{"compound": "SrMg3Pd", "space_group": "Pm-3m", "method": "r²SCAN", "total spin moment per formula unit [μB]": 0.36}